Crystal; Method; Remark; Result
glassy Ge₂₉Se₈Si₂₁Te₄₂; r2SCAN+rVV10; a learned potential made the glass; "average Born effective charge of Ge 1.47 e; average Born effective charge of Se -1.74 e; average Born effective charge of Si 1.28 e; average Born effective charge of Te -1.30 e"
glassy Ge₃₂Se₃₅Te₃₃; r2SCAN+rVV10; a learned potential made the glass; "average Born effective charge of Ge 2.26 e; average Born effective charge of Se -1.51 e; average Born effective charge of Te -0.59 e"
glassy Nb₀.₅₁Ti₀.₂₇La₀.₂₂O₂.₁₄₅; r2SCAN+rVV10; a learned potential made the glass; "average Born effective charge of La 4.61 e; average Born effective charge of Nb 6.01 e; average Born effective charge of O -2.54 e; average Born effective charge of Ti 4.99 e"
glassy Ta₀.₆₈Al₀.₃₂O₂.₁₈; r2SCAN+rVV10; a learned potential made the glass; "average Born effective charge of Al 3.18 e; average Born effective charge of O -2.27 e; average Born effective charge of Ta 5.80 e"
glassy Ta₀.₅₁Si₀.₁₉Al₀.₁₅Ti₀.₁₅O₂.₁₈; r2SCAN+rVV10; a learned potential made the glass; "average Born effective charge of Al 3.21 e; average Born effective charge of O -2.22 e; average Born effective charge of Si 3.81 e; average Born effective charge of Ta 5.76 e; average Born effective charge of Ti 4.75 e"
glassy In₀.₉₅Zn₀.₀₅O₁.₄₈; r2SCAN+rVV10; a learned potential made the glass; "average Born effective charge of In 3.24 e; average Born effective charge of O -2.16 e; average Born effective charge of Zn 2.19 e"
amorphous As49Te51; r2SCAN+rVV10; a learned potential made the glass; "average Born effective charge of As 0.69 e; average Born effective charge of Te -0.66 e"
glassy Si₀.₇₅Y₀.₂₅O₁.₈₇₅; r2SCAN+rVV10; a learned potential made the glass; "average Born effective charge of O -1.77 e; average Born effective charge of Si 3.26 e; average Born effective charge of Y 3.56 e"
glassy Nb₀.₆₃Ti₀.₃₇O₂.₃₁₅; r2SCAN+rVV10; a learned potential made the glass; "average Born effective charge of Nb 6.37 e; average Born effective charge of O -2.61 e; average Born effective charge of Ti 5.45 e"
amorphous B70P30 oxide; r2SCAN+rVV10; a learned potential made the glass; "average Born effective charge of B 2.42 e; average Born effective charge of O -1.53 e; average Born effective charge of P 3.52 e"
amorphous Hf60Al16Zr16Ba8 oxide; r2SCAN+rVV10; a learned potential made the glass; "average Born effective charge of Al 2.98 e; average Born effective charge of Ba 2.87 e; average Born effective charge of Hf 4.85 e; average Born effective charge of O -2.39 e; average Born effective charge of Zr 4.96 e"
glassy Sn₀.₄₈Zn₀.₃₄W₀.₁₈O₁.₈₄; r2SCAN+rVV10; a learned potential made the glass; "average Born effective charge of O -2.03 e; average Born effective charge of Sn 4.11 e; average Born effective charge of W 5.47 e; average Born effective charge of Zn 2.29 e"
glassy Se₉₅Si₅; r2SCAN+rVV10; a learned potential made the glass; "average Born effective charge of Se -0.12 e; average Born effective charge of Si 2.32 e"
glassy Zr₀.₄₁Si₀.₃₃Hf₀.₂₆O₂; r2SCAN+rVV10; a learned potential made the glass; "average Born effective charge of Hf 4.84 e; average Born effective charge of O -2.21 e; average Born effective charge of Si 3.53 e; average Born effective charge of Zr 4.88 e"
amorphous Ga70Ge30 oxide; r2SCAN+rVV10; a learned potential made the glass; "average Born effective charge of Ga 2.98 e; average Born effective charge of Ge 3.46 e; average Born effective charge of O -1.89 e"
amorphous As5Se68Te27; r2SCAN+rVV10; a learned potential made the glass; "average Born effective charge of As 1.77 e; average Born effective charge of Se -0.52 e; average Born effective charge of Te 0.91 e"
glassy In₀.₆₈Mg₀.₁₈Al₀.₁₄O₁.₄₁; r2SCAN+rVV10; a learned potential made the glass; "average Born effective charge of Al 2.75 e; average Born effective charge of In 3.17 e; average Born effective charge of Mg 2.06 e; average Born effective charge of O -2.06 e"
glassy Zr₀.₅₉Y₀.₃₁Ta₀.₁O₁.₈₉₅; r2SCAN+rVV10; a learned potential made the glass; "average Born effective charge of O -2.53 e; average Born effective charge of Ta 5.94 e; average Born effective charge of Y 3.93 e; average Born effective charge of Zr 5.05 e"
amorphous Si68Ba16Al10P6 oxide; r2SCAN+rVV10; a learned potential made the glass; "average Born effective charge of Al 2.70 e; average Born effective charge of Ba 2.60 e; average Born effective charge of O -1.69 e; average Born effective charge of P 3.46 e; average Born effective charge of Si 3.20 e"
glassy SiOxNy (O:N = 36:64); r2SCAN+rVV10; a learned potential made the glass; "average Born effective charge of N -2.30 e; average Born effective charge of O -1.93 e; average Born effective charge of Si 3.29 e"
glassy Ta₀.₅₂Nb₀.₄₁Ge₀.₀₇O₂.₄₆₅; r2SCAN+rVV10; a learned potential made the glass; "average Born effective charge of Ge 4.09 e; average Born effective charge of Nb 6.09 e; average Born effective charge of O -2.47 e; average Born effective charge of Ta 6.37 e"
glassy Zn₀.₆₁In₀.₃₃W₀.₀₆O₁.₂₈₅; r2SCAN+rVV10; a learned potential made the glass; "average Born effective charge of In 3.23 e; average Born effective charge of O -2.12 e; average Born effective charge of W 6.16 e; average Born effective charge of Zn 2.13 e"
glassy Al₀.₆₉Si₀.₃₁O₁.₆₅₅; r2SCAN+rVV10; a learned potential made the glass; "average Born effective charge of Al 2.78 e; average Born effective charge of O -1.75 e; average Born effective charge of Si 3.15 e"
glassy Si₀.₆₂Al₀.₃₁B₀.₀₇O₁.₈₁; r2SCAN+rVV10; a learned potential made the glass; "average Born effective charge of Al 2.62 e; average Born effective charge of B 2.22 e; average Born effective charge of O -1.62 e; average Born effective charge of Si 3.17 e"